r²SCAN gives interstitial aluminum (Al_i) in ScTaN2 (space group No. 194) (remark: with one N atom pushed out of its site) a voltage on addition of one Al atom of -3.55 V and a change in cell volume induced by one extra aluminum atom of 24.0 Å3.